Computed values

## cubic Ir₂Si [#225]
HSEsol results
lowest zone-center optical phonon frequency (negative if imaginary): 156.7 1/cm